First-principles data

We ran r²SCAN on Sc2MnInC (#123) and found that its magnetic moment is 0.00 μB per atom.
We ran r2SCAN+rVV10 on MgGa2GeN4 (#121) and found that its magnetic moment is 0.00 μB per atom.
When Na2FeGeCl6 (#1) is calculated with r2SCAN+U, the magnetic moment is 0.00 μB per atom.
We ran r²SCAN on ScTi2GeN2 (P63/mmc) and found that its magnetic moment is 0.00 μB per atom.
We ran r²SCAN on CrP2O8 (C2/c) and found that its magnetic moment is 0.18 μB per atom.
We ran HSE on Zn2SnSiN4 (#7) and found that its magnetic moment is 0.00 μB per atom.
We ran r2SCAN+U on MnInGaF6 (#149) and found that its magnetic moment is 0.56 μB per atom.
When ZrTaNi6 (#187) is calculated with r²SCAN, the magnetic moment is 0.00 μB per atom.
When Ba2CaRuO6 (#225) is calculated with r²SCAN, the magnetic moment is 0.20 μB per atom.
We ran r2SCAN+D3(BJ)-ATM on Ti2CuAl3 (#166) and found that its magnetic moment is 0.30 μB per atom.
We ran r2SCAN+rVV10 on Cs2LiCeAt6 (#225) and found that its magnetic moment is 0.10 μB per atom.
When KCa2PuO6 (#146) is calculated with r2SCAN+U, the magnetic moment is 0.10 μB per atom.
When NaAl5Ti2O12 (Pba2) is calculated with HSE, the magnetic moment is 0.00 μB per atom.
When Ni5Si3 (#193) is calculated with r²SCAN, the magnetic moment is 0.00 μB per atom.
When Fe2PtO6 (#58) is calculated with r2SCAN+U, the magnetic moment is 0.00 μB per atom.
When MgMn3Rh3P4 (#187) is calculated with r²SCAN, the magnetic moment is 0.00 μB per atom.
We ran r2SCAN+rVV10 on CsNiCl3-type CsCdBr3 and found that its magnetic moment is 0.00 μB per atom.
We ran r2SCAN+U on PdRu2O4 (#2) and found that its magnetic moment is 0.00 μB per atom.
We ran r2SCAN+rVV10 on MgSnSb2 (I-42d) and found that its magnetic moment is 0.00 μB per atom.
We ran r²SCAN on anti-Ruddlesden-Popper Ba4Sb2O (#139) and found that its magnetic moment is 0.00 μB per atom.
We ran r2SCAN+rVV10 on SrFeSi (#129) and found that its magnetic moment is 0.00 μB per atom.
When Ca6In2NS (#225) is calculated with r2SCAN+rVV10, the magnetic moment is 0.00 μB per atom.
When CaMnSb2 (#129) is calculated with r2SCAN+rVV10, the magnetic moment is 0.00 μB per atom.
We ran r2SCAN+U on Rb2KUBr6 (#12) and found that its magnetic moment is 0.30 μB per atom.
When NiFe6Ge6 (#71) is calculated with GGA-PBEsol, the magnetic moment is 0.68 μB per atom.
When CaZnMn3Si5O15 (#2) is calculated with r2SCAN+U, the magnetic moment is 0.00 μB per atom.
When Cs4GeTe4 (#218) is calculated with r2SCAN+rVV10, the magnetic moment is 0.00 μB per atom.
When YWN3 (Pnma) is calculated with r²SCAN, the magnetic moment is 0.00 μB per atom.
When U2B2O8(SeO3) (#2) is calculated with r2SCAN+D4, the magnetic moment is 0.00 μB per atom.
When FeGaGe2 (#65) is calculated with r²SCAN, the magnetic moment is 0.00 μB per atom.
When rhombohedral LaNiO3 is calculated with r2SCAN+U, the magnetic moment is 0.20 μB per atom.
When TiMn2Ga3 (#65) is calculated with r²SCAN, the magnetic moment is 1.04 μB per atom.